First-principles data

compound	symmetry	functional	total spin moment [μB/formula unit]
trigonal Fe₂Co₃Ge	No. 164	PBEsol	9.75
Pd3VTe4	R3m	r2SCAN+rVV10	0.00
trigonal NaNiSb₂	No. 164	PBEsol	0.00
ReB2-type RuB₂	-	HSE06+D3	0.00